| compound | symmetry | method | result |
|---|---|---|---|
| LaRu$_{2}$Zn$_{3}$ | No. 191 | r2SCAN | V$_{zz}$ at the La nucleus 13.1 ×10²¹ V/m²; La-site field-gradient asymmetry parameter 0.00; absolute value of the nuclear quadrupole coupling constant of lanthanum 65.2 MHz; highest nuclear quadrupole resonance frequency of lanthanum 14.0 MHz; V$_{zz}$ at the Ru nucleus -5.37 ×10²¹ V/m²; Ru-site field-gradient asymmetry parameter 0.00 |
| FeCo3 | P21/m | r2SCAN | V$_{zz}$ at the Fe nucleus 0.92 ×10²¹ V/m²; Fe-site field-gradient asymmetry parameter 0.71 |
| Ca$_{4}$RhCu$_{3}$ | No. 25 | r2SCAN | V$_{zz}$ at the Rh nucleus 2.56 ×10²¹ V/m²; Rh-site field-gradient asymmetry parameter 0.32 |
| Sc$_{8}$PTe$_{4}$S$_{3}$ | No. 166 | r2SCAN | V$_{zz}$ at the P nucleus -0.19 ×10²¹ V/m²; P-site field-gradient asymmetry parameter 0.00; V$_{zz}$ at the S nucleus -1.10 ×10²¹ V/m²; S-site field-gradient asymmetry parameter 0.54; absolute value of the nuclear quadrupole coupling constant of sulfur 1.84 MHz; highest nuclear quadrupole resonance frequency of sulfur 0.962 MHz |
| Sc$_{2}$O$_{2}$(SeO$_{3}$) | No. 14 | r2SCAN | V$_{zz}$ at the Se nucleus -36.3 ×10²¹ V/m²; Se-site field-gradient asymmetry parameter 0.12 |
| BaSb$_{2}$O$_{6}$ | No. 70 | r2SCAN | V$_{zz}$ at the Ba nucleus -7.78 ×10²¹ V/m²; Ba-site field-gradient asymmetry parameter 0.56; absolute value of the nuclear quadrupole coupling constant of barium 44.4 MHz; highest nuclear quadrupole resonance frequency of barium 23.3 MHz; V$_{zz}$ at the Sb nucleus 6.37 ×10²¹ V/m²; Sb-site field-gradient asymmetry parameter 0.76 |
| LaAg$_{3}$Au | No. 11 | r2SCAN | V$_{zz}$ at the La nucleus 5.03 ×10²¹ V/m²; La-site field-gradient asymmetry parameter 0.80; absolute value of the nuclear quadrupole coupling constant of lanthanum 25.1 MHz; highest nuclear quadrupole resonance frequency of lanthanum 5.01 MHz |
| La$_{4}$AgGeO | No. 63 | r2SCAN | V$_{zz}$ at the Ag nucleus 15.1 ×10²¹ V/m²; Ag-site field-gradient asymmetry parameter 0.02; V$_{zz}$ at the Ge nucleus -6.77 ×10²¹ V/m²; Ge-site field-gradient asymmetry parameter 0.01; absolute value of the nuclear quadrupole coupling constant of germanium 32.1 MHz; highest nuclear quadrupole resonance frequency of germanium 5.35 MHz |
| Ta$_{5}$AlSi$_{2}$ | No. 140 | r2SCAN | V$_{zz}$ at the Al nucleus 1.01 ×10²¹ V/m²; Al-site field-gradient asymmetry parameter 0.00; absolute value of the nuclear quadrupole coupling constant of aluminum 3.58 MHz; highest nuclear quadrupole resonance frequency of aluminum 1.07 MHz; V$_{zz}$ at the Si nucleus 2.21 ×10²¹ V/m²; Si-site field-gradient asymmetry parameter 0.40 |
| Na2CoMn2S6 | C2/m | r2SCAN | V$_{zz}$ at the Na nucleus -0.70 ×10²¹ V/m²; Na-site field-gradient asymmetry parameter 0.13; absolute value of the nuclear quadrupole coupling constant of sodium 1.76 MHz; highest nuclear quadrupole resonance frequency of sodium 0.884 MHz; V$_{zz}$ at the Co nucleus 0.77 ×10²¹ V/m²; Co-site field-gradient asymmetry parameter 0.91 |
| KAgFe$_{2}$I$_{8}$ | No. 147 | r²SCAN+U+rVV10 | V$_{zz}$ at the K nucleus -0.054 ×10²¹ V/m²; K-site field-gradient asymmetry parameter 0.57; absolute value of the nuclear quadrupole coupling constant of potassium 0.078 MHz; highest nuclear quadrupole resonance frequency of potassium 0.041 MHz; V$_{zz}$ at the Ag nucleus -0.68 ×10²¹ V/m²; Ag-site field-gradient asymmetry parameter 0.17 |
| Sm3Au3Bi4 | I-43d | r²SCAN+rVV10 | V$_{zz}$ at the Bi nucleus -44.7 ×10²¹ V/m²; Bi-site field-gradient asymmetry parameter 0.00; absolute value of the nuclear quadrupole coupling constant of bismuth 456 MHz; highest nuclear quadrupole resonance frequency of bismuth 75.9 MHz |